Simulation summary

## Cs₂LiLuAs₂ (Ibam)
r2SCAN+rVV10 results
a-axis hole effective mass: 0.55 m0
c-axis hole effective mass: 0.82 m0
hole effective mass along [010]: 18 m0

## RaCaMgAs₂ (Cmc2₁)
r2SCAN+rVV10 results
c-axis hole effective mass: 0.20 m0
a-axis hole effective mass: 1.4 m0
hole effective mass along [010]: 1.7 m0

## CuRhF₆ (P-31c)
r2SCAN results
basal-plane hole effective mass: 5.3 m0
c-axis hole effective mass: 1.7 m0

## Y6CmO12 (R-3)
r2SCAN results
basal-plane hole effective mass: 3.6 m0
c-axis hole effective mass: 16 m0